Calculated properties

Calculations on RbSn3VO9 (P-6c2, no. 188) with PBE+U yield a conventional cell volume of 515.2 Å³, a number of formula units Z of 2 and a volume per atom of 18.40 Å³.
Calculations on V4Co4Ni (I4/mmm, no. 139) with PET-OMat-S (machine-learned potential) yield a conventional cell volume of 208.5 Å³ and a number of atoms in the cell of 18.